Crystal; Symmetry; Functional; Result
Al4CuAg; Cmmm; PET-OMat-S (machine-learned potential); "volume of the conventional unit cell 215.3 Å³; number of atoms in the cell 12"
zincblende indium phosphide; F-43m; rVV10; volume of the conventional unit cell (Z = 4) 213.7 Å³